Simulation summary

Calculations on pyrochlore lutetium stannate with r2SCAN with HSE06 band edges yield a Fermi-level limit for hole doping measured upward from the top of the valence band of 1.07 eV and an E$_{C}$ − E$_{F}$ at the n-type dopability limit of 0.35 eV.
Calculations on InF3 (space group R-3c) with r2SCAN with HSE06 band edges (remark: only lower bounds) yield a Fermi-level limit for hole doping measured upward from the top of the valence band of 0.55 eV and an E$_{C}$ − E$_{F}$ at the n-type dopability limit of -0.50 eV.